Computed values

Compound; Symmetry; Functional; Remark; Magnetic moment per formula unit [μB]
Al₄Co₆CuNi; I4/mmm, No. 139; optB86b-vdW; another spin order may be lower; 2.85
CdMg₂O₄Zn; Pmn2₁, No. 31; DFT (r2SCAN); -; 0.00
PbIBr (lead bromide iodide); P3m1, No. 156; rev-vdW-DF2; -; 0.00
CoMn₃O₁₆P₄; Pm, No. 6; r2SCAN+U; -; 0.00